Calculated properties

Within r2SCAN+SOC, ordered Cd0.25Zn0.75O in Pmn2_1, No. 31 is found to have a valence spin splitting of 0.00 meV and a conduction spin splitting of 0.00 meV.

Ag7S2ClF2 in Imm2, No. 44 was studied in r2SCAN+SOC, where its valence spin splitting equals 5 meV, its valence spin splitting coefficient α equals 0.10 eV Å and its conduction spin splitting equals 0.00 meV.

CsCdAsO4 in R-3 was studied in r2SCAN+SOC, where its valence spin splitting equals 0.00 meV, its valence spin splitting coefficient α equals 0.00 eV Å, its conduction spin splitting equals 0.00 meV and its conduction spin splitting coefficient α equals 0.00 eV Å.

Within r2SCAN+SOC, C10H11NTe in P-1, No. 2 is found to have a valence spin splitting of 0.00 meV, a valence spin splitting coefficient α of 0.00 eV Å, a conduction spin splitting of 0.00 meV and a conduction spin splitting coefficient α of 0.00 eV Å.

C8H12ClNO2 in Cc, No. 9 was studied in r2SCAN+SOC, where its valence spin splitting equals 0.00 meV and its conduction spin splitting equals 0.00 meV.

C14H10BrN3O3S in P-1, No. 2 was studied in r2SCAN+SOC, where its valence spin splitting equals 0.00 meV, its valence spin splitting coefficient α equals 0.00 eV Å, its conduction spin splitting equals 0.00 meV and its conduction spin splitting coefficient α equals 0.00 eV Å.

Within r2SCAN+SOC, Pb2SrRb2S4 in C2/m, No. 12 is found to have a valence spin splitting of 0.00 meV, a valence spin splitting coefficient α of 0.00 eV Å, a conduction spin splitting of 0.00 meV and a conduction spin splitting coefficient α of 0.00 eV Å.

CdBr2·2H2O in C2/m was studied in r2SCAN+SOC, where its valence spin splitting equals 0.00 meV, its valence spin splitting coefficient α equals 0.00 eV Å, its conduction spin splitting equals 0.00 meV and its conduction spin splitting coefficient α equals 0.00 eV Å.

NaH2PO4·H2O in Pna2_1, No. 33 was studied in r2SCAN+SOC, where its valence spin splitting equals 1 meV and its conduction spin splitting equals 0.00 meV.

Within r2SCAN+SOC, K2BaSb2O7 in I4/mmm is found to have a valence spin splitting of 0.00 meV, a valence spin splitting coefficient α of 0.00 eV Å, a conduction spin splitting of 0.00 meV and a conduction spin splitting coefficient α of 0.00 eV Å.

Within r2SCAN+SOC, C18H14Br4N2O6 in P-1, No. 2 is found to have a valence spin splitting of 0.00 meV, a valence spin splitting coefficient α of 0.00 eV Å, a conduction spin splitting of 0.00 meV and a conduction spin splitting coefficient α of 0.00 eV Å.

C6H6BrNO2 in P2_1/c, No. 14 was studied in r2SCAN+SOC, where its valence spin splitting equals 0.00 meV, its valence spin splitting coefficient α equals 0.00 eV Å, its conduction spin splitting equals 0.00 meV and its conduction spin splitting coefficient α equals 0.00 eV Å.

Ga4SnTe7 in Pc was studied in r2SCAN+SOC, where its valence spin splitting equals 15 meV, its valence spin splitting coefficient α equals 0.41 eV Å and its conduction spin splitting equals 3 meV.

Within r2SCAN+SOC, La4B6O15 in C2/c is found to have a valence spin splitting of 0.00 meV, a valence spin splitting coefficient α of 0.00 eV Å, a conduction spin splitting of 0.00 meV and a conduction spin splitting coefficient α of 0.00 eV Å.

Cs2LiAlBi2 in Ibam was studied in r2SCAN+SOC, where its valence spin splitting equals 0.00 meV, its valence spin splitting coefficient α equals 0.00 eV Å, its conduction spin splitting equals 0.00 meV and its conduction spin splitting coefficient α equals 0.00 eV Å.